Calculations on Li<sub>2</sub>SeO<sub>4</sub>·H<sub>2</sub>O in P2<sub>1</sub> with r²SCAN shifted to the HSE06 gap yield a refractive index at long wavelengths of 1.56, an electronic permittivity of 2.43, a refractive index at 589 nm of 1.57, a birefringence at long wavelengths of 0.019, a birefringence at 589 nm of 0.020 and a Abbe number of 61.

Calculations on CeCr(BO<sub>3</sub>)<sub>2</sub> in R-3 with r²SCAN+U shifted to the HSE06 gap yield a refractive index at long wavelengths of 1.84, an electronic permittivity of 3.40, a refractive index at 589 nm of 1.87, a birefringence at long wavelengths of 0.071, a birefringence at 589 nm of 0.075 and a Abbe number of 47.

Calculations on Mn3Sn3Te2O16 in Cm with r²SCAN+U shifted to the HSE06 gap yield a refractive index at long wavelengths of 2.02, an electronic permittivity of 4.07, a refractive index at 589 nm of 2.14, a birefringence at long wavelengths of 0.143, a birefringence at 589 nm of 0.208 and an onset of direct absorption at 1 per μm of 1.49 eV.

Calculations on Ag<sub>5</sub>CuF<sub>8</sub> in I-4 with r²SCAN shifted to the HSE06 gap yield a refractive index at long wavelengths of 2.23, an electronic permittivity of 4.97, a refractive index at 589 nm of 1.59, a birefringence at long wavelengths of 0.474, a birefringence at 589 nm of 0.411 and an onset of direct absorption at 1 per μm of 1.85 eV.

Calculations on CeV3(BO3)4 in R32 with r²SCAN+U shifted to the HSE06 gap yield a refractive index at long wavelengths of 1.86, an electronic permittivity of 3.48, a refractive index at 589 nm of 1.90, a birefringence at long wavelengths of 0.066, a birefringence at 589 nm of 0.066 and a Abbe number of 36.

With r²SCAN shifted to the HSE06 gap, we obtain for K4PbF6 in R-3c a refractive index at long wavelengths of 1.52, an electronic permittivity of 2.30, a refractive index at 589 nm of 1.53, a birefringence at long wavelengths of 0.010, a birefringence at 589 nm of 0.010 and a Abbe number of 43.

With r²SCAN+rVV10 shifted to the HSE06 gap, we obtain for BaGa2Se4 in Cccm a refractive index at long wavelengths of 2.36, an electronic permittivity of 5.58, a refractive index at 589 nm of 2.49, a birefringence at long wavelengths of 0.158, a birefringence at 589 nm of 0.185 and a Abbe number of 14.

With r²SCAN shifted to the HSE06 gap, we obtain for YSbO<sub>2</sub>S in P2<sub>1</sub>/m a refractive index at long wavelengths of 2.39, an electronic permittivity of 5.69, a refractive index at 589 nm of 2.51, a birefringence at long wavelengths of 0.173, a birefringence at 589 nm of 0.215 and a Abbe number of 14.

Calculations on red bronze KMo3O9 in C2/m with r²SCAN+U shifted to the HSE06 gap yield a refractive index at long wavelengths of 2.71, an electronic permittivity of 7.36, a refractive index at 589 nm of 2.34, a birefringence at long wavelengths of 1.102, a birefringence at 589 nm of 1.799 and an onset of direct absorption at 1 per μm of 1.12 eV.

Calculations on CsAgBr<sub>2</sub> in Cmcm with r²SCAN+rVV10 shifted to the HSE06 gap yield a refractive index at long wavelengths of 1.87, an electronic permittivity of 3.49, a refractive index at 589 nm of 1.91, a birefringence at long wavelengths of 0.017, a birefringence at 589 nm of 0.019 and a Abbe number of 26.

Calculations on CsBiTeO6 in P312 with r²SCAN shifted to the HSE06 gap yield a refractive index at long wavelengths of 1.83, an electronic permittivity of 3.34, a refractive index at 589 nm of 1.89, a birefringence at long wavelengths of 0.092, a birefringence at 589 nm of 0.108 and a Abbe number of 18.

With r²SCAN shifted to the HSE06 gap, we obtain for CuNbO<sub>3</sub> in P2<sub>1</sub>/c a refractive index at long wavelengths of 2.71, an electronic permittivity of 7.36, a refractive index at 589 nm of 3.30, a birefringence at long wavelengths of 0.157, a birefringence at 589 nm of 0.287 and an onset of direct absorption at 1 per μm of 2.15 eV.